| Compound | Space group | Method | Remark | Result |
|---|---|---|---|---|
| tetragonal CeThSi | I4/mmm, #139 | r2SCAN+rVV10 | - | unit cell volume 304.6 Å³; number of formula units Z 4 |
| Mn3Cr3Se8 | R-3m | r2SCAN | - | unit cell volume (hexagonal axes) 917.3 Å³; number of atoms in the cell 42 |
| trigonal Ba5V5O14 | P-3m1, #164 | r2SCAN+U | - | unit cell volume (Z = 1) 350.2 Å³ |
| hexagonal ordered AlSe0.5S0.5 | P-6m2, #187 | MACE-MPA-0+D3(BJ) (machine-learned potential) | - | unit cell volume 182.6 Å³; number of atoms in the cell 8 |
| hexagonal Ta4GeC2P | P-6m2, #187 | LAK | - | unit cell volume 113.1 Å³; number of formula units Z 1 |
| cubic MgLa3Fe | Pm-3m, #221 | r2SCAN | - | unit cell volume 151.9 Å³; number of formula units Z 1 |
| trigonal Mo3IrRhAl3 | P3m1, #156 | BLYP | - | unit cell volume 132.3 Å³; number of atoms in the cell 8; volume per atom 16.54 Å³ |
| cubic MgCdGe | F-43m, #216 | PET-OMAD-S (machine-learned potential) | - | unit cell volume 259.9 Å³; number of atoms in the cell 12 |
| trigonal ZrGe2O6 | P-31m, #162 | LDA | - | unit cell volume 91.98 Å³; number of atoms in the cell 9; volume per atom 10.22 Å³ |
| orthorhombic Rh2GeSi | Pmn21, #31 | r2SCAN | - | unit cell volume 114.6 Å³; number of formula units Z 2; volume per atom 14.33 Å³ |
| trigonal YAcWO6 | P312, #149 | r2SCAN | - | unit cell volume (9 atoms) 139.2 Å³ |
| cubic GeF4 | I-43m, #217 | LDA | - | unit cell volume 134.9 Å³; number of formula units Z 2 |
| hexagonal BeW3O7 | P63, #173 | r2SCANh | - | unit cell volume (22 atoms) 224.2 Å³ |
| cubic Laves phase YAl2 | - | r2SCAN+SOC | - | unit cell volume 484.4 Å³; number of formula units Z 8 |
| tetragonal Y2GeS | I41/amd, #141 | r2SCAN | - | unit cell volume 375.8 Å³; number of atoms in the cell 16 |
| monoclinic LiAuSb2 | C2/m, #12 | PBEsol | doubtful: it relaxed to a cell whose proportions differ from the given one's by over 8% | unit cell volume 172.3 Å³; number of atoms in the cell 8 |
| tetragonal ordered ScW0.5Mo0.5 | P4mm, #99 | r2SCAN | - | unit cell volume 78.57 Å³; number of atoms in the cell 4 |
| monoclinic ordered CsPt2Se0.5S2.5 | Cm, #8 | PBEsol | - | unit cell volume 616.6 Å³; number of atoms in the cell 24 |
| rhombohedral Ca3Nb2O8 | R-3m, #166 | r2SCAN | - | unit cell volume (hexagonal axes) 562.3 Å³; number of atoms in the cell 39; volume per atom 14.42 Å³ |
| tetragonal ordered W0.5Mo2.5Pt | P-4m2, #115 | BEEF-vdW | - | unit cell volume (8 atoms) 126.9 Å³; volume per atom 15.86 Å³ |
| rhombohedral ordered In0.5Al0.5As0.5Sb0.5 | R3m, #160 | PET-OMAD-S (machine-learned potential) | - | unit cell volume (hexagonal axes, 12 atoms) 343.0 Å³; volume per atom 28.59 Å³ |
| monoclinic CoNi3GeSi3 | Pm, #6 | PBEsol | - | unit cell volume (8 atoms) 96.31 Å³; volume per atom 12.04 Å³ |
| monoclinic ordered In0.875Ga0.125As0.75Sb0.25 | Pm, #6 | PBEsol | - | unit cell volume (16 atoms) 464.3 Å³ |
| tetragonal K2Li2STe | P4mm, #99 | HSEsol+SOC | - | unit cell volume 149.4 Å³; number of formula units Z 1; volume per atom 24.91 Å³ |
| hexagonal ZrPt | P63/mmc, #194 | r2SCAN | - | unit cell volume 82.52 Å³; number of formula units Z 2 |
| 2H-VSe2 | - | rVV10 | - | unit cell volume 126.5 Å³; number of formula units Z 2; volume per atom 21.08 Å³ |
| monoclinic SrPb2MgCl8 | P2/m, #10 | r2SCAN+rVV10 | - | unit cell volume (Z = 1) 345.5 Å³ |
| Nb3V7O20 | P1 | r2SCAN | - | unit cell volume 315.0 Å³; number of formula units Z 1 |
| Ca4MgAl2Si3O14 | P1 | r2SCAN | - | unit cell volume 302.2 Å³; number of atoms in the cell 24 |
| rhombohedral GeSc2Te4 | R3m, #160 | rev-vdW-DF2 | - | unit cell volume (hexagonal axes) 606.3 Å³; number of atoms in the cell 21 |
| monoclinic SrTa2O6 | C2/m, #12 | MACE-MPA-0+D3(BJ) (machine-learned potential) | - | unit cell volume (Z = 2) 265.9 Å³; volume per atom 14.77 Å³ |
| orthorhombic Ag7Al | Fmmm, #69 | r2SCAN | - | unit cell volume (32 atoms) 543.5 Å³ |